Simulation summary

* Li4Pt2AlGe (P-4m2, No. 115): DFT (r2SCAN) intensity reflection coefficient at 450 nm 58 %, intensity reflection coefficient at 550 nm 77 %, intensity reflection coefficient at 633 nm 85 %, intensity reflection coefficient at 650 nm 86 %
* Nb4CoNi (P4/mcc, No. 124): DFT (r2SCAN) intensity reflection coefficient at 450 nm 58 %, intensity reflection coefficient at 550 nm 60 %, intensity reflection coefficient at 633 nm 63 %, intensity reflection coefficient at 650 nm 64 %